First-principles data

Task: estimate the r²SCAN+U result for tetragonal BaNiO₄Y in I4mm.
Answer: calculated whole band gap of the insulating spin 2.04 eV